With Boltzmann equation in r2SCAN, we obtain for orthorhombic perovskite LaGaO3 a proportion of κ_L due to wave-like phonon tunnelling at 600 K (Boltzmann equation, r2SCAN) of 29.00 %, a ratio of largest to smallest principal lattice thermal conductivity at 600 K from the phonon Boltzmann equation at the r²SCAN level of 1.29, a κ_lat along the lowest-conductivity axis (T = 600 K, BTE, r²SCAN) of 2.25 W m⁻¹ K⁻¹, a ⟨Γ/ω⟩ (phonon BTE, r2SCAN, 600 K) of 6.80 % and a Tr(κ_L)/3 (r2SCAN, T = 600 K) of 2.6 W m⁻¹ K⁻¹.